First-principles data

Formula	Space group	Method	Result
monoclinic Ag2Zn4Al3	C2/m	r²SCAN	44 component of the elastic stiffness tensor in Voigt notation 23.9 GPa; 55 component of the elastic stiffness tensor in Voigt notation 42.3 GPa; 66 component of the elastic stiffness tensor in Voigt notation 19.8 GPa; 15 component of the elastic stiffness tensor in Voigt notation -6.6 GPa; 25 component of the elastic stiffness tensor in Voigt notation 3.1 GPa; 35 component of the elastic stiffness tensor in Voigt notation 14.9 GPa
triclinic Li2CoW2O8	P-1	r²SCAN+U	45 component of the elastic stiffness tensor in Voigt notation 1.6 GPa; 46 component of the elastic stiffness tensor in Voigt notation 7.8 GPa; 56 component of the elastic stiffness tensor in Voigt notation -12.9 GPa